Computed values

ScAgCuMg in F-43m | PBEsol | conventional cell volume 274.0 Å³ | number of formula units Z 4
LaYO₃ (lanthanum yttriate) in No. 156 | PBEsol | unit cell volume (5 atoms) 73.12 Å³ | volume per atom 14.62 Å³
HfSi2N4 in Cc | SevenNet-l3i5 (machine-learned potential) | volume of the unit cell 305.4 Å³ | number of formula units Z 4
MgCd₄Se₂Te₃ in No. 119 | PBEsol | cell volume 626.1 Å³ | number of formula units Z 2